Simulation summary

SnCl2F2 in Cmce was studied in rev-vdW-DF2, where its cell volume equals 460.2 Å³ and its number of atoms in the cell equals 20. TlGa2PaCl8 in P2/m was studied in r2SCAN+rVV10, where its cell volume (12 atoms) equals 370.7 Å³ and its volume per atom equals 30.89 Å³. AgI3 in R-3m was studied in r2SCAN+rVV10, where its cell volume (hexagonal axes) equals 458.8 Å³ and its number of atoms in the cell equals 12. defect chalcopyrite ZnGa2Se4 in I-4 was studied in r2SCAN+rVV10, where its cell volume equals 332.1 Å³ and its number of formula units Z equals 2. Ca3SmMgCu in F-43m was studied in r²SCAN, where its cell volume equals 3002 Å³ and its number of atoms in the cell equals 96. Li2CdSiS2Te2 in C2 was studied in WC, where its cell volume equals 394.2 Å³ and its number of atoms in the cell equals 16. BaZnV2O7 in P21/c was studied in r2SCAN+rVV10, where its cell volume equals 609.4 Å³ and its number of atoms in the cell equals 44. Au2CdGeS4 in I-42m was studied in r²SCAN, where its cell volume equals 362.0 Å³, its number of atoms in the cell equals 16 and its volume per atom equals 22.62 Å³. Within r²SCAN, MgHg4SeTe4 in Imm2 is found to have a cell volume (20 atoms) of 673.8 Å³. Y2InGaAl4 in P4/mmm was studied in HSE06, where its cell volume equals 160.5 Å³ and its number of formula units Z equals 1. monoclinic Fe4Al13 was studied in optB88-vdW, where its cell volume (102 atoms) equals 1464 Å³ and its volume per atom equals 14.35 Å³. Within r²SCAN, Sc2WAl3 in P4/mmm is found to have a cell volume (6 atoms) of 106.0 Å³ and a volume per atom of 17.66 Å³. Within r²SCAN, YZn4Ge2 in Pbam is found to have a cell volume of 509.0 Å³ and a number of formula units Z of 4. K5AmTaP4 in Cc was studied in r2SCAN+rVV10, where its cell volume (Z = 4) equals 1315 Å³ and its volume per atom equals 29.88 Å³. Within r2SCAN+rVV10, LaPd2Bi2 in P4/nmm is found to have a cell volume (10 atoms) of 245.1 Å³. Ga2InAsSb2 in I-4m2 was studied in PBEsol, where its cell volume equals 273.9 Å³ and its number of formula units Z equals 2. Within PBE, Fe in Fm-3m (remark: doubtful) is found to have a cell volume of 41.38 Å³ and a number of atoms in the cell of 4. Within MACE-MPA-0 (machine-learned potential), Cs2CrF4 in I4/mmm (remark: not the ground state) is found to have a cell volume (14 atoms) of 291.8 Å³ and a volume per atom of 20.84 Å³. perovskite TbMnO3 was studied in r²SCAN, where its cell volume (Z = 4) equals 226.8 Å³ and its volume per atom equals 11.34 Å³. Within HSE06, Pd3Pt5Se8 in P2/m is found to have a cell volume of 316.2 Å³ and a number of formula units Z of 1. TaGe in F-43m was studied in PET-OMAD-S (machine-learned potential), where its cell volume equals 192.5 Å³ and its number of atoms in the cell equals 8. Within PBEsol, Hf2Au in I4/mmm is found to have a cell volume of 119.0 Å³, a number of formula units Z of 2 and a volume per atom of 19.83 Å³. Within r2SCAN+rVV10, C2H9N4O4P in Cc is found to have a cell volume of 701.4 Å³ and a number of atoms in the cell of 80. LiMgPtSb in F-43m was studied in N12, where its cell volume equals 265.5 Å³ and its number of formula units Z equals 4. Within r²SCAN, Ru2PdBe2 in I4/mmm is found to have a cell volume of 114.2 Å³, a number of atoms in the cell of 10 and a volume per atom of 11.42 Å³. LiRa3Au in P-6m2 was studied in r²SCAN, where its cell volume equals 246.8 Å³, its number of formula units Z equals 1 and its volume per atom equals 49.35 Å³. Within r2SCAN+SOC, Ti2Ge in I4/mmm is found to have a cell volume of 95.21 Å³ and a number of formula units Z of 2. Ca2AuN in R-3m was studied in PET-MAD-S 1.6 (machine-learned potential), where its cell volume (hexagonal axes) equals 240.7 Å³ and its number of formula units Z equals 3. Within PBEsol, zinc-blende BeSe in F-43m is found to have a cell volume of 135.4 Å³ and a number of atoms in the cell of 8. CrWOs6 in P-3m1 was studied in PBEsol, where its cell volume equals 221.6 Å³ and its number of formula units Z equals 2. WZ AlAs was studied in LDA, where its cell volume (4 atoms) equals 89.91 Å³ and its volume per atom equals 22.48 Å³. LaAlSi in I41md was studied in HSE03, where its cell volume equals 272.6 Å³, its number of formula units Z equals 4 and its volume per atom equals 22.72 Å³.